When MgZrPdZn (F-43m) is calculated with WC, the unit cell volume (Z = 4) is 271.8 Å³.
We ran HSE06 on Lu₂Si₂O₇ (P2₁/c) and found that its unit cell volume is 275.0 Å³ and its number of formula units Z is 2.
When La₁₁CoNiSb₁₀Te (P1) is calculated with r2SCAN, the unit cell volume (24 atoms) is 783.4 Å³.
We ran SevenNet-l3i5+D3(BJ) (machine-learned potential) on Sc2Te3 (R-3m) and found that its unit cell volume (hexagonal axes) is 422.2 Å³ and its number of atoms in the cell is 15.
We ran r2SCAN on MoCrNi (Imma) and found that its unit cell volume (12 atoms) is 148.5 Å³.
When RbBOF₂ (Cmc2₁) is calculated with r2SCAN, the unit cell volume is 294.4 Å³, the number of formula units Z is 4 and the volume per atom is 14.72 Å³.
We ran PBEsol on ZrGeSb (P4/nmm) and found that its unit cell volume (6 atoms) is 122.9 Å³.
We ran r2SCAN on Pt2Pd3Ge2Si3 (P3m1) and found that its unit cell volume is 168.9 Å³ and its number of atoms in the cell is 10.
When YSc₂Ga₂N₅ (R3̄m) is calculated with PBEsol, the unit cell volume (hexagonal axes, Z = 3) is 331.4 Å³.
We ran r2SCAN+U on MgFeBr₄ (R3̄m) and found that its unit cell volume (hexagonal axes, 18 atoms) is 495.9 Å³ and its volume per atom is 27.55 Å³.
When HfZr₂C₂ (C2/m) is calculated with r2SCAN, the unit cell volume is 309.2 Å³, the number of atoms in the cell is 20 and the volume per atom is 15.46 Å³.
We ran r2SCAN on W₃B (Cmcm) and found that its unit cell volume (Z = 4) is 212.3 Å³ and its volume per atom is 13.27 Å³.